At the DFT-r2SCAN level, Ti7TaN8 in Fm-3m shows an average interband ε₂ between 800 and 2500 nm of 9.9. According to r²SCAN+rVV10, SnGeCl4 in C2/m has an in-plane electron effective mass of 0.43 m₀, a density of states effective mass for electrons of 1.6 m₀, a 300 K effective density of conduction-band states NC of 5e+19 cm⁻³, an energy separation between the two lowest conduction bands of 0.70 eV, an effective mass (holes) of 2.0 m₀ and an effective mass of holes within the layers of 1.7 m₀.